DFT results

When RbLaO₂(101̄4) [R3̄m] deposited on TiO₂(110) [P4₂/mnm] is calculated with r²SCAN+rVV10, the work of separation (WoS) is 1.25 J/m2, the shortest interatomic distance across the interface is 1.74 angstrom and the interface dipole barrier is -2.98 eV.